Calculated properties

With r2SCAN, we obtain for Co2Ni6Pt (C2/m) a unit cell volume of 201.2 Å³, a number of atoms in the cell of 18 and a volume per atom of 11.18 Å³.

With r2SCAN, we obtain for Cr3Nb2Si (P6_3/mmc) a unit cell volume of 164.2 Å³, a number of atoms in the cell of 12 and a volume per atom of 13.68 Å³.

Calculations on GeSn2Te3 (P-3m1) with AM05 yield a unit cell volume (Z = 1) of 179.8 Å³.

Calculations on Ca2CuO2Cl2 (I4/mmm) with MACE-MPA-0 (machine-learned potential) yield a unit cell volume (Z = 2) of 237.1 Å³.